First-principles data

* As2SeS2 [P2_1/c], Sn_As, site 4e at 0.29 0.67 0.98: r2SCAN+rVV10 with HSE06 band edges number of unpaired spins in charge state +1 0.00, number of unpaired spins in charge state 0 1, number of unpaired spins in charge state -1 0.00
* YMoRu intermetallic [Imma]: r2SCAN plasma frequency ωp 4.77 eV, r.m.s. Fermi speed 4.27 ×10⁵ m/s, figure of merit ρ0λ 10.0 ×10⁻¹⁶ Ω m², plasma frequency along the direction where it is lowest 4.21 eV, largest principal plasma frequency 5.26 eV, electrical resistivity times electron mean free path (ρ·λ) for transport along the best axis 8.13 ×10⁻¹⁶ Ω m²
* rubidium promethium erbium sulfide Rb3PmEr2S6 [C2/m]: r2SCAN+rVV10 a-axis hole effective mass 0.65 m_0, mh* along b 0.65 m_0, hole effective mass perpendicular to the ab plane 4.4 m_0
* cerium ruthenium boride CeRu2B2 [Fddd], (011) face: r2SCAN surface energy 2.0 J/m²